ilmenite-type manganese metatitanate by vdW-DF2 (remark: in its own antiferromagnetic order) -> magnetic moment per atom 0.00 Bohr magnetons per atom
tetragonal La3YRu8P8 (P4/mmm) by DFT (r2SCAN) -> E_f -1.15 eV/atom
monoclinic hafnium tritelluride (P2_1/m) by DFT (r2SCAN) -> critical temperature Tc (Coulomb pseudopotential μ* = 0.10) 4.5 K, critical temperature Tc (Coulomb pseudopotential μ* = 0.16) 2.5 K
orthorhombic Y3WO7 (C222_1) by r2SCAN+U (remark: without LO-TO splitting) -> top zone-centre optical mode 836 cm^-1
K3AuSn4 (Pmmn), (110) surface, ending in half a plane of K over K and Sn by DFT (r2SCAN) -> occupied surface-state energy relative to the VBM 0.14 eV, mean of the two principal surface stresses (tension positive) 0.1 N/m
hexagonal YbFeOSe (P6_3mc) by r2SCAN shifted to the HSE06 gap -> n⊥c (λ = 589 nm) 2.65, refractive index nc at 589 nm 3.08
Sr2Sn3 (Immm) by DFT (r2SCAN) -> mean atoms-in-molecules (AIM) charge on Sr 1.35 e, mean atoms-in-molecules (AIM) charge on Sn -0.90 e
orthorhombic Fe8Rh3Pd (Immm), double counting: fixed, bands: r2scan, kelvin: 600 by r2SCAN+DMFT at 600 K with a fixed double counting -> relative DMFT spectral weight of the magnetic ions at the poorer gap edge (taken as 0 for no gap or a gap set by a wide band) 0.00 %, site-averaged persistent magnetic moment μ_Fe in DMFT 2.47 μB
Ag2AuGe (Pmm2) by DFT (r2SCAN) -> current spin polarisation (positive for majority spin) 0.00 %, minimum plasma energy ħω_p over all directions 6.05 eV, maximum plasma frequency over all directions 7.60 eV, resistivity scaling figure of merit ρ0 × λ 11.7 10⁻¹⁶ Ω m², resistivity–mean free path product along the most favorable axis 10.4 10⁻¹⁶ Ω m², ρλ along the worst axis 14.4 10⁻¹⁶ Ω m²
hexagonal lithium iodate (P6_3), biaxially strained by +0.8% in the (0001) plane by M06-2X -> calculated E_gap 8.46 eV [observed: unstrained LiIO3 (P63): band gap = 4.37 eV (298 K)]
simmonsite Na2LiAlF6 by hybrid DFT (HSE06) -> calculated smallest valence-to-conduction band separation at the same k-point 9.93 eV, calculated band gap including spin-orbit coupling 9.92 eV
crystalline MoNi on amorphous HfSiO4 by DFT (r2SCAN) (remark: a learned potential made the glass) -> Φm of the separated electrode 4.342 eV, work of adhesion Wad for rigid separation 1.847 J m-2
BaCaHf2O6 (Imm2), N substituting for O (site 2 of 3), 1 in 18 by r2SCAN+rVV10 -> net spin magnetisation per cell 1 μB, highest spin moment of any atom 0.700 μB
β-Al0.5In0.5GaO3/β-Al1.5In0.5O3 heterojunction, coherently strained to (−201)-oriented β-Al1.5In0.5O3 by a dielectric-dependent hybrid with spin–orbit coupling (remark: this method failed a lab check: barrier for holes) -> valence band discontinuity ΔEv (positive if higher in the first layer) 0.449 eV
CaTiO3 (P21/c) by DFT (r2SCAN) -> maximum phonon wavenumber 832 cm^-1, maximum ωLO(Γ) 832 cm^-1, phonon band centre 369 cm^-1, θD (from mean phonon frequency) 708 K, maximum phonon gap 37 cm^-1, zero-point energy correction 68.6 meV atom⁻¹ [observed: CaTiO3 (perovskite, Pnma): Debye temperature = 750 K (from elastic constants, from room-temperature mean sound velocity)]
hexagonal Ba2CuZn (P6_3/mmc) by DFT (r2SCAN) -> lattice parameter a 4.538 Å, lattice constant c 16.91 Å, mass per unit volume 4.443 g/cm³, average nearest-neighbour interatomic distance 2.994 Å, smallest interatomic separation 2.620 Å
cubic CeRu4P12 (Im-3) by DFT (r2SCAN) -> calculated E_gap 0.41 eV [observed: band gap = 0.08 eV (filled skutterudite, NMR)]
Ta2V3Si (P63/mmc), face: (0 0 1) by DFT (r2SCAN) -> E_surf of the energetically most favourable (001) termination 2.35 J m-2
tetragonal Ti2FePd (P4/mmm) by DFT (r2SCAN) -> Drude plasma frequency 4.17 eV, root-mean-square Fermi velocity 3.92 ×10⁵ m/s, ρ0 × λ 11.7 ×10⁻¹⁶ Ω m², plasma frequency along the direction where it is lowest 2.60 eV, Drude plasma energy (maximum over directions) 4.77 eV, product of resistivity and electron mean free path along the most favourable axis 9.15 ×10⁻¹⁶ Ω m²
InSbS4 (P2/m) by r2SCAN+rVV10 -> mean atoms-in-molecules (AIM) charge on In 1.43 e, mean atoms-in-molecules (AIM) charge on Sb 1.70 e, mean atoms-in-molecules (AIM) charge on S -0.78 e
triclinic C12H22Br2MgN10O6 (P-1) by r2SCAN+rVV10 shifted to the HSE06 gap -> refractive index at 589 nm for light polarized at 27° to a 1.52, principal refractive index at 589 nm (axis inclined 14° to c) 1.82, RI at 589 nm (vibration direction 51° from b) 1.94
NiIn2SnO6 (R3) by r2SCAN+U -> Ni-projected mean phonon frequency 210 cm^-1, In-projected mean phonon frequency 174 cm^-1, Sn-projected mean phonon frequency 213 cm^-1, O-projected mean phonon frequency 443 cm^-1
SrCa2Au3 (Cmmm) by DFT (r2SCAN) -> Drude plasma frequency 5.94 eV, root-mean-square Fermi velocity 7.20 ×10⁵ m/s, ρ0 × λ 10.8 ×10⁻¹⁶ Ω m², plasma frequency along the direction where it is lowest 5.75 eV, Drude plasma energy (maximum over directions) 6.04 eV, product of resistivity and electron mean free path along the most favourable axis 10.6 ×10⁻¹⁶ Ω m²
LaFeGe3 (I4mm) by DFT (r2SCAN) -> dω_max/dP 5.2 cm-1/GPa, mode Grüneisen parameter γ(ω_max) 1.54, minimum mode Grüneisen parameter for frequencies at or above 50 cm-1 0.8, volumetric elastic modulus 86 GPa